Computed values

| Formula | Space group | Method | Result |
|---|---|---|---|
| ZnAg2Y8 | C2/m | r2SCAN | shear modulus 24.9 GPa; Young's modulus 64.2 GPa; Poisson ratio 0.29; density 5.36 g/cm³; hydrostatic bulk modulus 51.6 GPa; universal anisotropy index 0.44 |
| AlIn2Ag4Ba | R-3m | r2SCAN | shear modulus 14.8 GPa; Young's modulus 40.6 GPa; Poisson ratio 0.38; density 7.29 g/cm³; hydrostatic bulk modulus 52.9 GPa; universal anisotropy index 4.2 |
| arsenic tritelluride | Cmc21 | r²SCAN+D4 | shear modulus 6 GPa; Young's modulus 15 GPa |
| ScTiO3 | R-3 | r2SCAN | shear modulus 81 GPa; Young's modulus 214 GPa |
| quadruple perovskite TmCu3Mn4O12 | Im-3 | r2SCAN | shear modulus 115 GPa; Young's modulus 296 GPa |
| RbPb4As3O12 | P63 | r²SCAN+rVV10 | shear modulus 26 GPa; Young's modulus 65 GPa |
| PdGeS | P213 | r²SCAN+rVV10 | shear modulus 66 GPa; Young's modulus 168 GPa |
| HCFC-31 | P21 | r²SCAN+rVV10 | shear modulus 5.8 GPa; Young's modulus 14.5 GPa; Poisson ratio 0.25; density 1.81 g/cm³; hydrostatic bulk modulus 9.6 GPa; universal anisotropy index 0.76 |